Compound; Space group; System; Functional; Remark; Result
SrAs; P-62m; electrons; HSE06 + SOC; -; "highest power factor over relaxation time (with a coefficient of at least 100 microvolt per K, 300 K) 6.1 ×10¹⁰ W/(m K² s); highest power factor over relaxation time (with a coefficient of at least 100 microvolt per K, 600 K) 26 ×10¹⁰ W/(m K² s); highest power factor over relaxation time (with a coefficient of at least 100 microvolt per K, 900 K) 62 ×10¹⁰ W/(m K² s)"
Bi2MgSnO6; R3; holes; r²SCAN + SOC; -; "highest power factor over relaxation time (300 K) 20 ×10¹⁰ W/(m K² s); highest power factor over relaxation time (600 K) 34 ×10¹⁰ W/(m K² s); highest power factor over relaxation time (900 K) 36 ×10¹⁰ W/(m K² s)"
Cu2HgSnTe2Se2; C2; holes; r²SCAN + SOC; The undoped crystal's own electrons and holes change the coefficient by 10 μV/K or more up to 10¹⁹ per cm³ at 300 K, up to 10²⁰ at 600 K and up to 10²⁰ at 900 K, and the second set's often at heavier doping and lower temperature too. Those values, of which some even have their sign reversed, hang on the overlap, and on giving electrons and holes the same relaxation time. r2SCAN can close a real gap. HSE06 gives these bands a gap of 0.27 eV; "highest power factor over relaxation time (with a coefficient of at least 100 microvolt per K, 300 K) 4.8 ×10¹⁰ W/(m K² s); highest power factor over relaxation time (with a coefficient of at least 100 microvolt per K, 600 K) 27 ×10¹⁰ W/(m K² s)"
Ag2CdSnS4; Pm; electrons; r²SCAN + SOC; The undoped crystal's own electrons and holes change the coefficient by 10 μV/K or more up to 10¹⁹ per cm³ at 300 K, up to 10¹⁹ at 600 K and up to 10²⁰ at 900 K, and the second set's often at heavier doping and lower temperature too. Those values hang on the gap, and on giving electrons and holes the same relaxation time. r2SCAN can close a real gap. HSE06 gives these bands a gap of 0.41 eV; "highest power factor over relaxation time (300 K) 2.6 ×10¹⁰ W/(m K² s); highest power factor over relaxation time (600 K) 8.4 ×10¹⁰ W/(m K² s); highest power factor over relaxation time (900 K) 15 ×10¹⁰ W/(m K² s)"
Sb2TeSe2; R-3m; electrons; r²SCAN + SOC; The undoped crystal's own electrons and holes change the coefficient by 10 μV/K or more up to 10¹⁸ per cm³ at 600 K and up to 10¹⁹ at 900 K, and the second set's often at heavier doping and lower temperature too. Those values hang on the gap, and on giving electrons and holes the same relaxation time. r2SCAN usually makes a gap too narrow. HSE06 gives these bands a gap of 0.50 eV; "highest power factor over relaxation time (300 K) 20 ×10¹⁰ W/(m K² s); highest power factor over relaxation time (600 K) 47 ×10¹⁰ W/(m K² s); highest power factor over relaxation time (900 K) 77 ×10¹⁰ W/(m K² s)"
Cu2MgSiTe4; I-42m; holes; r²SCAN + SOC; The undoped crystal's own electrons and holes change the coefficient by 10 μV/K or more up to 10¹⁸ per cm³ at 900 K, and the second set's often at heavier doping and lower temperature too. Those values hang on the gap, and on giving electrons and holes the same relaxation time. r2SCAN usually makes a gap too narrow. HSE06 gives these bands a gap of 1.37 eV; highest power factor over relaxation time (with a coefficient of at least 100 microvolt per K, 600 K) 20 ×10¹⁰ W/(m K² s)
intermetallic BaCa₂Bi₂; P-3m1, No. 164; conduction electrons; r²SCAN + SOC; The undoped crystal's own electrons and holes change the coefficient by 10 μV/K or more up to 10¹⁸ per cm³ at 900 K, and the second set's often at heavier doping and lower temperature too. Those values hang on the gap, and on giving electrons and holes the same relaxation time. r2SCAN usually makes a gap too narrow. HSE06 gives these bands a gap of 1.18 eV; "highest power factor over relaxation time (300 K) 13 ×10¹⁰ W/(m K² s); highest power factor over relaxation time (600 K) 33 ×10¹⁰ W/(m K² s); highest power factor over relaxation time (900 K) 50 ×10¹⁰ W/(m K² s)"
gallium bismuth arsenide Ga₄BiAs₃; Amm2, No. 38; conduction electrons; HSE06 + SOC; -; "highest power factor over relaxation time (300 K) 4.0 ×10¹⁰ W/(m K² s); highest power factor over relaxation time (600 K) 16 ×10¹⁰ W/(m K² s); highest power factor over relaxation time (900 K) 35 ×10¹⁰ W/(m K² s)"
Ba3CaO4; Amm2; holes; HSE06 + SOC; -; "highest power factor over relaxation time (300 K) 26 ×10¹⁰ W/(m K² s); highest power factor over relaxation time (600 K) 65 ×10¹⁰ W/(m K² s); highest power factor over relaxation time (900 K) 100 ×10¹⁰ W/(m K² s)"
zinc metaarsenite; P2₁/c, No. 14; conduction electrons; r²SCAN + SOC; -; "highest power factor over relaxation time (300 K) 13 ×10¹⁰ W/(m K² s); highest power factor over relaxation time (600 K) 29 ×10¹⁰ W/(m K² s); highest power factor over relaxation time (900 K) 48 ×10¹⁰ W/(m K² s)"
scandium gallium fluoride ScGaF₆; Fm-3m, No. 225; p-type transport; r²SCAN + SOC; -; "highest power factor over relaxation time (300 K) 36 ×10¹⁰ W/(m K² s); highest power factor over relaxation time (600 K) 51 ×10¹⁰ W/(m K² s); highest power factor over relaxation time (900 K) 56 ×10¹⁰ W/(m K² s)"
half-Heusler LiInSn; -; p-type transport; HSE06 + SOC; -; "highest power factor over relaxation time (300 K) 6.2 ×10¹⁰ W/(m K² s); highest power factor over relaxation time (600 K) 20 ×10¹⁰ W/(m K² s); highest power factor over relaxation time (900 K) 37 ×10¹⁰ W/(m K² s)"
TiGeO₄; Cmmm, No. 65; conduction electrons; HSE06 + SOC; -; "highest power factor over relaxation time (with a coefficient of at least 100 microvolt per K, 600 K) 9.8 ×10¹⁰ W/(m K² s); highest power factor over relaxation time (with a coefficient of at least 100 microvolt per K, 900 K) 21 ×10¹⁰ W/(m K² s)"
samarium aluminum germanide SmAlGe; I4₁md, No. 109; conduction electrons; HSE06; -; "highest power factor over relaxation time (300 K) 34 ×10¹⁰ W/(m K² s); highest power factor over relaxation time (600 K) 88 ×10¹⁰ W/(m K² s); highest power factor over relaxation time (900 K) 120 ×10¹⁰ W/(m K² s)"
Zr3Pd4Bi2Sb2; I-42m; electrons; HSE06 + SOC; -; highest power factor over relaxation time (with a coefficient of at least 100 microvolt per K, 300 K) 12 ×10¹⁰ W/(m K² s)
SrInAsO; P63mc; holes; r²SCAN + SOC; -; "highest power factor over relaxation time (300 K) 6.4 ×10¹⁰ W/(m K² s); highest power factor over relaxation time (600 K) 21 ×10¹⁰ W/(m K² s); highest power factor over relaxation time (900 K) 37 ×10¹⁰ W/(m K² s)"